SiC (space group R-3m)
functional: GFN1-xTB (tight binding)
unit-cell volume (hexagonal axes, Z = 6): 139.9 Å³
volume per atom: 11.65 Å³

AgBaSeF (space group P4/nmm)
functional: r²SCAN
conventional cell volume: 179.9 Å³
number of atoms in the cell: 8
volume per atom: 22.49 Å³

Ag7Ni (space group Fmmm)
functional: GGA-PBEsol
conventional cell volume: 507.1 Å³
number of formula units Z: 4
volume per atom: 15.85 Å³

BiGeTe2 (space group R-3m)
functional: HISS
cell volume (hexagonal axes): 348.8 Å³
number of formula units Z: 3
volume per atom: 29.07 Å³

Ni3PtPdGeSi3 (space group Pm)
functional: GGA-PBEsol
unit cell volume: 115.7 Å³
number of formula units Z: 1

GaInNiF6 (space group P312)
functional: r2SCAN+U
volume of the conventional unit cell (Z = 1): 141.4 Å³

Np3CeCs2O12 (space group R-3m)
functional: r²SCAN
cell volume V (hexagonal axes): 1036 Å³
number of formula units Z: 3

La3CaC (space group P-3m1)
functional: r2SCAN+rVV10
unit cell volume: 635.8 Å³
number of formula units Z: 4

CuBiIn4 (space group P4/mmm)
functional: HSE
unit cell volume: 160.4 Å³
number of atoms in the cell: 6
volume per atom: 26.73 Å³

PtMoS4 (space group P2/m)
functional: vdW-DF-cx
cell volume (Z = 1): 108.9 Å³

NaCl-type ScP
functional: r²SCAN
cell volume V: 150.5 Å³
number of atoms in the cell: 8
volume per atom: 18.81 Å³

Cu3InTiSe4 (space group P-43m)
functional: r²SCAN
unit-cell volume: 217.7 Å³
number of formula units Z: 1

NbKS6 (space group Cc)
functional: r²SCAN
unit cell volume (32 atoms): 788.2 Å³
volume per atom: 24.63 Å³

As2SbTe3 (space group P-3m1)
functional: rev-vdW-DF2
volume of the unit cell (Z = 2): 343.7 Å³

LuIrAl2 (space group Cmcm)
functional: MACE-MPA-0 (machine-learned potential)
unit cell volume: 291.9 Å³
number of atoms in the cell: 16

BaAc2BeS5 (space group I4/mcm)
functional: r²SCAN
unit-cell volume (36 atoms): 886.7 Å³

PtAu (space group P4/mmm)
functional: r²SCAN
unit-cell volume (2 atoms): 32.77 Å³

Cu2BaP2 (space group I4/mmm)
functional: optB88-vdW
unit-cell volume: 193.7 Å³
number of atoms in the cell: 10

hexagonal K3As
functional: HSE
cell volume: 301.0 Å³
number of atoms in the cell: 8

YLiI4 (space group P21/m)
functional: r2SCAN+D3(BJ)
unit-cell volume (Z = 2): 453.4 Å³

Sc4SrBa2O9 (space group R-3m)
functional: DFT-LDA
cell volume (hexagonal axes): 649.2 Å³
number of atoms in the cell: 48
volume per atom: 13.53 Å³

Mg3KRb4F12 (space group Im-3m)
functional: r²SCAN
unit cell volume (40 atoms): 618.8 Å³
volume per atom: 15.47 Å³

ZnCdAs4 (space group P21/c)
functional: r2SCAN+rVV10
conventional cell volume: 596.4 Å³
number of formula units Z: 4
volume per atom: 24.85 Å³

LiAgBeSiS4 (space group Pc)
functional: r2SCANh
cell volume: 297.0 Å³
number of formula units Z: 2